Calculated properties

Q: What does r2SCAN+rVV10 shifted to the HSE06 gap give for C15H10ClFO2S in #2?
A: The refractive index at 589 nm in a direction 19° from the a axis is 1.60, the refractive index at 589 nm in a direction 25° from the b axis is 1.96 and the refractive index (589 nm, 19° from c) is 2.37.

Q: What does r2SCAN+rVV10 shifted to the HSE06 gap give for CsOsH2Br8 in #2?
A: The refractive index at 589 nm in a direction 26° from the a axis is 2.07, the refractive index at 589 nm in a direction 58° from the b axis is 2.78 and the refractive index (589 nm, 10° from c) is 2.79.

Task: estimate the r2SCAN+rVV10 shifted to the HSE06 gap result for C7H6N2S2 in #14.
Answer: refractive index at 589 nm in a direction 23° from the a axis 1.92, refractive index (589 nm, 44° from c) 2.15 and index of refraction for b-polarized light (589 nm) 2.22

Task: estimate the r2SCAN+U shifted to the HSE06 gap result for KPbCr2F9 in #62.
Answer: na(589 nm) 1.61, index of refraction for b-polarized light (589 nm) 1.59 and RI at 589 nm (along c) 1.61

Q: What does r2SCAN shifted to the HSE06 gap give for Rb3DyTa2O8 in P-3m1?
A: The refractive index perpendicular to the c axis at 589 nm is 1.76 and the RI at 589 nm (along c) is 1.81.

Q: What does r2SCAN shifted to the HSE06 gap give for Sr2InAlO5 in #36?
A: The na(589 nm) is 1.88, the index of refraction for b-polarized light (589 nm) is 1.86 and the RI at 589 nm (along c) is 1.85.

Q: What does r2SCAN shifted to the HSE06 gap give for Na6P4O10·4H2O in #2?
A: The refractive index at 589 nm in a direction 57° from the b axis is 1.58, the refractive index at 589 nm in a direction 30° from the a axis is 1.59 and the n (λ = 589 nm, E nearly ⊥ ab) is 1.65.

Task: estimate the r2SCAN+rVV10 shifted to the HSE06 gap result for BC9N2Br2Cl5F2 in #2.
Answer: refractive index at 589 nm in a direction 38° from the b axis 1.63, refractive index at 589 nm in a direction 15° from the a axis 2.34 and refractive index (589 nm, 49° from c) 4.51

Q: What does r2SCAN shifted to the HSE06 gap + spin-orbit coupling give for Ra2PoF8 in Imm2?
A: The na(589 nm) is 1.74, the index of refraction for b-polarized light (589 nm) is 1.76 and the RI at 589 nm (along c) is 1.69.

Q: What does r2SCAN+rVV10 shifted to the HSE06 gap give for CsVS2 in #15?
A: The index of refraction for b-polarized light (589 nm) is 2.17, the refractive index n at 589 nm for polarisation normal to (100) is 2.21 and the RI at 589 nm (along c) is 2.89.

Task: estimate the r2SCAN+rVV10 shifted to the HSE06 gap result for Na4Sm3BiSe8 in #166.
Answer: refractive index perpendicular to the c axis at 589 nm 2.83 and RI at 589 nm (along c) 2.60

Task: estimate the r2SCAN+U shifted to the HSE06 gap result for NaAgFeF6 in #102.
Answer: refractive index perpendicular to the c axis at 589 nm 2.08 and RI at 589 nm (along c) 1.76

Q: What does r2SCAN+U+rVV10 shifted to the HSE06 gap give for PbCrSn2Cl8 in P-1?
A: The refractive index at 589 nm in a direction 28° from the a axis is 2.01, the refractive index at 589 nm in a direction 39° from the b axis is 2.06 and the refractive index (589 nm, 35° from c) is 2.10.

Q: What does r2SCAN+rVV10 shifted to the HSE06 gap give for TlHBr in #71?
A: The na(589 nm) is 2.20, the index of refraction for b-polarized light (589 nm) is 2.21 and the RI at 589 nm (along c) is 2.12.

Task: estimate the r2SCAN shifted to the HSE06 gap result for PaUO5 in #15.
Answer: RI at 589 nm (along c) 1.98, index of refraction for b-polarized light (589 nm) 2.05 and refractive index n at 589 nm for polarisation normal to (100) 2.10

Q: What does r2SCAN+rVV10 shifted to the HSE06 gap give for Li3PmTm2Te6 in #12?
A: The index of refraction at 589 nm for light polarized perpendicular to the ab-plane is 2.98, the index of refraction for b-polarized light (589 nm) is 3.25 and the na(589 nm) is 3.25.